First-principles data

r2SCAN meta-GGA predicts that zirconium oxide (Zr9O) (C2/m, No. 12) has a total magnetic moment per formula unit of 0.00 μB. PBEsol+SOC gives intermetallic VFeIr2 (Pmmm, No. 47) (remark: another spin order may be lower) a magnetic moment of 2.48 μB/formula unit. DFT (PBE) predicts that tantalum manganese gallium carbide (Ta3MnGa2C) (Fd-3m, No. 227) (remark: another spin order may be lower) has a total magnetic moment of 1.86 μB per formula unit. HSE06 hybrid DFT gives InGaO3 II a magnetic moment of 0.00 μB/formula unit. HSE06 hybrid DFT gives magnesium zinc oxide (MgZn3O4) (Cm, No. 8) a magnetic moment per formula unit of 0.00 μB. r2SCAN meta-GGA gives intermetallic TiRuAl (I4mm, No. 107) (remark: another spin order may be lower) a magnetic moment of 0.97 μB per formula unit. r2SCAN+rVV10 gives platinum indium sulfide (PtInS4) (P21/m, No. 11) a total spin moment of 0.00 μB/formula unit. HSE06 hybrid DFT predicts that Mn3Al2Sn (P-3m1) (remark: doubtful: it relaxed to a cell whose proportions differ from the given one's by over 8%; another spin order may be lower) has a net moment of 12.01 μB/formula unit. r2SCAN meta-GGA predicts that lutetium iron silicide (Lu3Fe2Si3) (Cmcm, No. 63) has a total spin moment per formula unit of 0.00 μB. r2SCAN meta-GGA predicts that intermetallic FeNi2 (P2/m, No. 10) has a net moment per formula unit of 4.27 μB. r2SCAN+rVV10 gives cesium rubidium potassium telluride (CsRbKTe3) (Amm2, No. 38) a total spin moment per formula unit of 0.00 μB. DFT (PBEsol) predicts that Na3Mn2AsO6 (C2/m) has a total magnetic moment of 0.00 μB per formula unit. r2SCAN meta-GGA gives PdGa2O5 (P-1) a magnetic moment of 0.00 μB/formula unit. r2SCAN meta-GGA gives CsPd4Ge2Si (P4/mmm, No. 123) a total magnetic moment of 0.00 μB/formula unit. r2SCAN meta-GGA predicts that magnesium manganese scandium nitride (Mg3MnScN4) (P2/m, No. 10) has a total magnetic moment per formula unit of 0.00 μB. PBE0 predicts that CaZn(CO3)2 (P-421m, No. 113) has a total magnetic moment of 0.00 μB per formula unit. DFT (PBEsol) predicts that intermetallic K14Cu30Au15 (P4/mmm, No. 123) has a total magnetic moment of 0.00 μB per formula unit. r2SCAN meta-GGA gives Li2SrIr (R-3m) a magnetic moment per formula unit of 0.00 μB. DFT (PBEsol) predicts that FeCoNi3 (I4mm) (remark: another spin order may be lower) has a magnetic moment of 5.90 μB per formula unit. r2SCAN+D4 predicts that cesium cerium cadmium selenide (CsCeCdSe3) (Cmcm, No. 63) (remark: in its own antiferromagnetic order) has a total magnetic moment per formula unit of 0.00 μB. r2SCAN meta-GGA gives YLu3Co4C4 (I-42m) (remark: another spin order may be lower) a net moment of 4.33 μB/formula unit. vdW-DF-C09 gives MgMoF6 (C2/m) (remark: other calculations of this phase find no net moment) a total magnetic moment per formula unit of 2.0 μB. r2SCAN+rVV10 gives Nb3TeBrCl6 (P3m1, No. 156) a total magnetic moment of 0.00 μB/formula unit. r2SCAN meta-GGA gives lithium scandium telluride (LiScTe2) (P-3m1, No. 164) a total spin moment per formula unit of 0.00 μB.